Simulation summary

1. tetragonal Cs3RbN6I2 (P4, #75): rMS-RPBEl energy of mixing from Rb2N3I and Cs2N3I in the P4/mbm structure 1.919 meV/atom